Calculated properties

Crystal  Symmetry  Theory  Result
Ti₄C₃O  #166  r2SCAN meta-GGA  conventional cell volume (hexagonal axes, Z = 3) 242.6 Å³; volume per atom 10.11 Å³
Ti₄V  #87  r2SCAN+rVV10  volume of the conventional unit cell (Z = 2) 163.1 Å³
SrSe2  C2/c  r2SCAN meta-GGA  volume of the conventional unit cell 353.0 Å³; number of atoms in the cell 12; volume per atom 29.42 Å³
MnFe₂Si₃  #65  r2SCAN meta-GGA  cell volume 123.2 Å³; number of atoms in the cell 12
ZrVW  #74  r2SCAN meta-GGA  unit cell volume 209.6 Å³; number of atoms in the cell 12; volume per atom 17.47 Å³
Ba₂CoIr₃As₄  #21  PET-OMat-S (machine-learned potential)  unit cell volume (20 atoms) 429.4 Å³
Rb3TeO3F3  R3  GAM  unit cell volume (hexagonal axes) 592.9 Å³; number of atoms in the cell 30
SiGe  #119  DFT (PBE)  unit-cell volume 265.1 Å³; number of formula units Z 6; volume per atom 22.09 Å³
PtVO4  I41md  r2SCAN meta-GGA  cell volume V (24 atoms) 248.2 Å³; volume per atom 10.34 Å³
WRuO₄  #65  DFT (PBEsol)  unit cell volume 128.9 Å³; number of atoms in the cell 12
Al₃GaP₂As₂  #160  r2SCAN+rVV10  unit cell volume (hexagonal axes) 515.9 Å³; number of formula units Z 3
Y2Rh12P7  P-3  r2SCAN meta-GGA  unit cell volume 302.6 Å³; number of atoms in the cell 21
Mn2RuAg  P4/nmm  r2SCAN meta-GGA  unit-cell volume (8 atoms) 118.5 Å³
MgGeTe2  R-3m  r2SCAN+rVV10  volume of the unit cell (hexagonal axes, Z = 3) 317.4 Å³
Sn3SiO8  Immm  MACE-MPA-0 (machine-learned potential)  volume of the conventional unit cell 273.1 Å³; number of formula units Z 2
Fe5Co3PdNi  P4mm  DFT (PBEsol)  unit cell volume (Z = 1) 114.4 Å³
LuFeB₄  #55  r2SCAN meta-GGA  conventional cell volume 219.8 Å³; number of formula units Z 4
Sc3InN4  C2/m  PET-OMat-S (machine-learned potential)  unit cell volume (32 atoms) 380.7 Å³
Zr₅Ir₃C  #193  r2SCAN meta-GGA  unit cell volume (Z = 2) 313.9 Å³
BaEuHf2O6  P4/mmm  DFT (PBEsol)  volume of the conventional unit cell (Z = 1) 139.8 Å³
LaBiTe  P4/nmm  r2SCAN+rVV10  unit-cell volume 195.2 Å³; number of formula units Z 2
NaV₃O₆  #176  r2SCAN meta-GGA  cell volume (20 atoms) 210.8 Å³; volume per atom 10.54 Å³
HfMoSi₃C₅  #156  SCAN+rVV10  cell volume (Z = 1) 118.1 Å³
Sr₃Lu₄O₉  #146  r2SCAN meta-GGA  unit cell volume (hexagonal axes) 742.1 Å³; number of formula units Z 3
Ca₂PbS₃  #164  r2SCAN+rVV10  unit cell volume 288.2 Å³; number of formula units Z 2; volume per atom 24.02 Å³
ordered MgSe₀.₈S₀.₂  #36  HSEsol  cell volume V (40 atoms) 1004 Å³
ScSI  #59  r2SCANh  unit cell volume 186.5 Å³; number of formula units Z 2
LaTiBiO₆  #149  MACE-MPA-0 (machine-learned potential)  unit cell volume (Z = 1) 131.4 Å³
CoO  Pm-3n  r2SCAN+U  unit cell volume (Z = 6) 175.6 Å³
ZrSn₂O₆  #136  DFT (PBEsol)  unit cell volume (18 atoms) 223.2 Å³; volume per atom 12.40 Å³
PrCoIrO₆  #149  r2SCAN+U  conventional cell volume 113.8 Å³; number of atoms in the cell 9
BaAg₂S₂  #164  MACE-MPA-0 (machine-learned potential)  unit cell volume (5 atoms) 123.9 Å³; volume per atom 24.79 Å³